Calculated properties

Task: estimate the r²SCAN+rVV10 result for Ca1 La2 Mg1 N1 (P4/mmm).
Answer: small-sphere absorption in water over the 400–700 nm range 27 μm²/μm³ and small-sphere absorption in water over the 700–1350 nm range 9.9 μm²/μm³

Task: estimate the DFT-r2SCAN result for CaAg2SbS4 (I-4m2).
Answer: small-sphere absorption in water over the 400–700 nm range 15 μm²/μm³ and small-sphere absorption in water over the 700–1350 nm range 8.6 μm²/μm³

Task: estimate the DFT-r2SCAN result for Cr1 Eu1 O4 (I41/amd).
Answer: small-sphere absorption in water over the 400–700 nm range 4.0 μm²/μm³ and small-sphere absorption in water over the 700–1350 nm range 6.4 μm²/μm³

Task: estimate the r²SCAN+rVV10 result for Ca3 Cu2 Ge2 P4 (P-3m1).
Answer: small-sphere absorption in water over the 400–700 nm range 6.5 μm²/μm³ and small-sphere absorption in water over the 700–1350 nm range 0.78 μm²/μm³

Q: What does DFT-r2SCAN give for Al5 Cu3 Sr1 (Cmcm)?
A: The small-sphere absorption in water over the 400–700 nm range is 12 μm²/μm³ and the small-sphere absorption in water over the 700–1350 nm range is 4.5 μm²/μm³.

Q: What does DFT-r2SCAN give for Fe3 Pt1 (I4/mmm)?
A: The small-sphere absorption in water over the 400–700 nm range is 15 μm²/μm³ and the small-sphere absorption in water over the 700–1350 nm range is 5.1 μm²/μm³.

Q: What does DFT-r2SCAN give for Ta4BAs (P4/mcc)?
A: The small-sphere absorption in water over the 400–700 nm range is 12 μm²/μm³ and the small-sphere absorption in water over the 700–1350 nm range is 4.4 μm²/μm³.

Task: estimate the DFT-r2SCAN result for Ca2 Mg2 Zn15 (R-3m).
Answer: small-sphere absorption in water over the 400–700 nm range 9.6 μm²/μm³ and small-sphere absorption in water over the 700–1350 nm range 3.5 μm²/μm³

Q: What does DFT-r2SCAN give for As3 Ca1 Fe5 (P21/m)?
A: The small-sphere absorption in water over the 400–700 nm range is 17 μm²/μm³ and the small-sphere absorption in water over the 700–1350 nm range is 5.3 μm²/μm³.

Task: estimate the DFT-r2SCAN result for Au8Zn3In2 (Cmmm).
Answer: small-sphere absorption in water over the 400–700 nm range 18 μm²/μm³ and small-sphere absorption in water over the 700–1350 nm range 1.7 μm²/μm³

Q: What does DFT-r2SCAN give for Cu3 Pt1 Y2 (Pmm2)?
A: The small-sphere absorption in water over the 400–700 nm range is 22 μm²/μm³ and the small-sphere absorption in water over the 700–1350 nm range is 4.7 μm²/μm³.

Q: What does DFT-r2SCAN give for Pd7 Sb2 Zn1 (I4/mmm)?
A: The small-sphere absorption in water over the 400–700 nm range is 18 μm²/μm³ and the small-sphere absorption in water over the 700–1350 nm range is 5.0 μm²/μm³.

Q: What does DFT-r2SCAN give for WPd2Au (P4/mmm)?
A: The small-sphere absorption in water over the 400–700 nm range is 12 μm²/μm³ and the small-sphere absorption in water over the 700–1350 nm range is 4.3 μm²/μm³.

Task: estimate the DFT-r2SCAN result for B2 Ca1 In1 O6 (R-3).
Answer: small-sphere absorption in water over the 400–700 nm range 5.7 μm²/μm³ and small-sphere absorption in water over the 700–1350 nm range 8.7 μm²/μm³

Q: What does DFT-r2SCAN give for Ir8 Y3 Zn1 (R3m)?
A: The small-sphere absorption in water over the 400–700 nm range is 12 μm²/μm³ and the small-sphere absorption in water over the 700–1350 nm range is 3.1 μm²/μm³.

Q: What does DFT-r2SCAN give for Pt7 Si4 Y3 (C2/m)?
A: The small-sphere absorption in water over the 400–700 nm range is 14 μm²/μm³ and the small-sphere absorption in water over the 700–1350 nm range is 6.2 μm²/μm³.